RbMgPuTe3 [P21/m, no. 11] was studied in r2SCAN+rVV10, where its VBM-referenced center of mass of the occupied Te 5s partial DOS equals -10.64 eV, its 5p orbital population per Te atom (occupied states) equals 4.8 and its VBM-referenced center of mass of the occupied Te 5p partial DOS equals -2.19 eV.
FrK2F3 [P-3m1, no. 164] (-1.2% uniaxial deformation along [0001]) was studied in HSE06, where its calculated energy gap equals 7.08 eV.
CdAl2C [P63/mmc, no. 194] (constrained to the GaAl2C lattice) was studied in r²SCAN, where its mean NN distance equals 2.246 angstrom and its ⟨d⟩ from the Cd site to its 12 NNs equals 2.970 angstrom.
AgIn5Se4S4 [P-42m, no. 111] was studied in r2SCAN+rVV10, where its B_0 equals 34 GPa.
A B dopant on a Si site in ordered TiPtSn0.5Si0.5 [Pm, no. 6] (crystallographic site 1a located at 0.25, 0, 0.24) was studied in r2SCAN with HSE06 band edges, where its N_unpaired (q = +1) equals 0.00, its N_unpaired (q = 0) equals 1 and its N_unpaired (q = -1) equals 0.00.
Ba2Ti2O5 [Imma, no. 74] was studied in r2SCAN+U, where its electronic density of states at the Fermi level N(E_F) equals 0.078 per eV per atom.
Within r2SCAN's bands fitted to HSE06's (with spin-orbit coupling), Ba3PbTe4 [Pmmm] (temperature: 600, bands: hse06, doping: 21) is found to have a HSE06+SOC band gap of the bands used (negative for band overlap) of 1.62 eV.
CaPdAgSn [F-43m, no. 216] was studied in r²SCAN, where its Fermi-level density of states g(E_F) in the presence of SOC equals 0.39 per eV per atom.
FePaSi2O8 [I-4m2, no. 119] was studied in r2SCAN+U, where its first-neighbor distance r(Si–O) equals 1.62 angstrom, its first-neighbor distance r(Fe–O) equals 2.13 angstrom and its first-neighbor distance r(Pa–O) equals 2.17 angstrom.
Within r²SCAN, RuTa2O7F [Cmmm] is found to have a 4d orbital population per Ru atom (occupied states) of 5.5, a VBM-referenced center of mass of the occupied Ru 4d partial DOS of -4.51 eV, a 5d orbital population per Ta atom (occupied states) of 2.2, a VBM-referenced center of mass of the occupied Ta 5d partial DOS of -4.70 eV, a 2p orbital population per O atom (occupied states) of 4.8 and a VBM-referenced center of mass of the occupied O 2p partial DOS of -3.33 eV.
Na5AlO4 [Pbca, no. 61] was studied in r²SCAN, where its E above hull equals 0.0 meV per atom, its cohesive energy equals 4.02 eV per atom and its calculated density equals 2.59 g/cc.
AgCaYF6 [P3, no. 143] was studied in PBEsol, where its C33 equals 160.6 GPa, its C44 equals 40.17 GPa, its Poisson's ratio (Hill) equals 0.324, its v_L (polycrystal) equals 5.236 km/s, its polycrystalline shear wave velocity equals 2.674 km/s and its Debye temperature from elastic constants equals 384.8 K.
Within r²SCAN, Ba3Pt2Zn4 [C2/m, no. 12] is found to have an electronic density of states at the Fermi level N(E_F) of 0.61 per eV per atom.
Ba2MgAu4Sb3 [P-4m2, no. 115] was studied in r2SCAN+rVV10, where its imaginary part of the dielectric constant due to interband transitions at 0.5 eV equals 30, its imaginary part of the dielectric constant due to interband transitions at 0.75 eV equals 30, its imaginary part of the dielectric constant due to interband transitions at 1 eV equals 22, its imaginary part of the dielectric constant due to interband transitions at 1.25 eV equals 15, its imaginary part of the dielectric constant due to interband transitions at 1.5 eV equals 14 and its imaginary part of the dielectric constant due to interband transitions at 2 eV equals 20.
ordered Mg0.5Zn0.5O [P3m1, no. 156] was studied in r²SCAN, where its calculated density equals 4.28 g/cc, its E_hull (compound itself excluded from the hull) equals 53 meV per atom and its cohesive energy equals 4.47 eV per atom.
BiTeSe4 [P2/m, no. 10] was studied in r2SCAN+rVV10, where its 44 component of the elastic stiffness tensor in Voigt notation equals 12.1 GPa, its 55 component of the elastic stiffness tensor in Voigt notation equals 8.0 GPa, its 66 component of the elastic stiffness tensor in Voigt notation equals 13.3 GPa, its 15 component of the elastic stiffness tensor in Voigt notation equals 0.7 GPa, its 25 component of the elastic stiffness tensor in Voigt notation equals -7.5 GPa and its 35 component of the elastic stiffness tensor in Voigt notation equals -6.8 GPa.